1. monoclinic Ti₄VFe in C2/m: r2SCAN Ti 3d PDOS at EF (states/eV/Ti atom) 0.71, V 3d PDOS at EF (states/eV/V atom) 0.68, Fe 3d PDOS at EF (states/eV/Fe atom) 0.30
2. rhombohedral Pt₂AuZn in R3̄m: r2SCAN Pt 5d PDOS at EF (states/eV/Pt atom) 0.55, Au 5d PDOS at EF (states/eV/Au atom) 0.088, Zn 3d PDOS at EF (states/eV/Zn atom) 0.010
3. ThCr2Si2-type ScCo₂Si₂: r2SCAN Sc 3d PDOS at EF (states/eV/Sc atom) 0.60, Co 3d PDOS at EF (states/eV/Co atom) 0.48, Si 3p PDOS at EF (states/eV/Si atom) 0.16
4. tetragonal WNi₂Ir in I4̄m2: r2SCAN W 5d PDOS at EF (states/eV/W atom) 0.70, Ni 3d PDOS at EF (states/eV/Ni atom) 0.55, Ir 5d PDOS at EF (states/eV/Ir atom) 0.41